Calculated properties

Compound  Space group  Functional  Result
Nb3Mo3Al2C4  P3m1  DFT (PBEsol)  cell volume V (Z = 1) 152.7 Å³
Ga4Te2SeS  P3m1  PBE+D3(BJ)  cell volume V 211.2 Å³; number of formula units Z 1; volume per atom 26.40 Å³
ZnBiS  Pnma  DFT (PBEsol)  cell volume V 316.5 Å³; number of formula units Z 4
W3Mo5  Pmm2  r2SCAN meta-GGA  cell volume V (8 atoms) 125.9 Å³
ScPO4·2H2O  P21/c  r2SCAN meta-GGA  cell volume V 497.3 Å³; number of formula units Z 4; volume per atom 10.36 Å³
BN  F-43m  rev-vdW-DF2  cell volume V 47.38 Å³; number of atoms in the cell 8
La3Cu2Ge4  P-62m  r2SCAN meta-GGA  cell volume V 202.0 Å³; number of atoms in the cell 9; volume per atom 22.45 Å³
CaCe2PbN  P4/mmm  r2SCAN meta-GGA  cell volume V (Z = 1) 124.0 Å³
LaGa3Al4O12  Cm  HSE06 hybrid DFT  cell volume V (Z = 2) 462.3 Å³
V6RuMo  Amm2  MACE-MPA-0 (machine-learned potential)  cell volume V 221.1 Å³; number of atoms in the cell 16; volume per atom 13.82 Å³
SiSn  P3m1  GFN1-xTB (tight binding)  cell volume V (6 atoms) 161.8 Å³
maricite-type AgMgVO4  -  r2SCANh  cell volume V 333.5 Å³; number of atoms in the cell 28
NaAcPb2Se3S  Imm2  HSE06 hybrid DFT  cell volume V (Z = 2) 462.4 Å³
HfZrGe2O8  I-4m2  RPBE  cell volume V 296.8 Å³; number of atoms in the cell 24; volume per atom 12.37 Å³
stannite copper zinc tin selenide  -  r2SCAN0  cell volume V (Z = 2) 368.2 Å³; volume per atom 23.01 Å³
Sr2RhCu  R3m  r2SCAN+rVV10  cell volume V (hexagonal axes) 367.0 Å³; number of atoms in the cell 12
Ba3Lu2In2O9  R32  r2SCAN meta-GGA  cell volume V (hexagonal axes) 760.8 Å³; number of formula units Z 3
YBiCr2O8  F222  r2SCAN+U  cell volume V (Z = 4) 655.7 Å³
MgZrIrMn  F-43m  HSE06 hybrid DFT  cell volume V (16 atoms) 274.4 Å³; volume per atom 17.15 Å³
AuGaTe2  I-42d  HSE06 hybrid DFT  cell volume V (Z = 4) 480.3 Å³
CrMo2Co6Zn3  Cmmm  SevenNet-l3i5 (machine-learned potential)  cell volume V 293.3 Å³; number of atoms in the cell 24
Hf2Zr3TiFeSe2  Cm  PET-OMat-S (machine-learned potential)  cell volume V (36 atoms) 674.9 Å³
Y3InC  Pm-3m  r2SCAN meta-GGA  cell volume V 119.0 Å³; number of formula units Z 1; volume per atom 23.80 Å³
RbCdYBr6  P312  PET-OMAD-S (machine-learned potential)  cell volume V (Z = 1) 333.4 Å³; volume per atom 37.05 Å³
Ba2ZnS2F2  P-4m2  HSE06 hybrid DFT  cell volume V (Z = 1) 152.5 Å³
VPtGa  P-62m  DFT (PBEsol)  cell volume V (Z = 3) 127.3 Å³
LiHgAsO4  Cmcm  r2SCAN meta-GGA  cell volume V (28 atoms) 348.9 Å³
MoN2F4  P-1  rVV10  cell volume V 112.7 Å³; number of atoms in the cell 7
In5ScN6  P31m  DFT-LDA  cell volume V (Z = 1) 178.7 Å³
LaRhPtGe2  P4/nmm  r2SCAN meta-GGA  cell volume V (10 atoms) 190.0 Å³; volume per atom 19.00 Å³
Li7NiMo2O10  P1  r2SCAN+U  cell volume V (20 atoms) 178.8 Å³
CsYSnI6  P312  r2SCAN+rVV10  cell volume V 444.0 Å³; number of formula units Z 1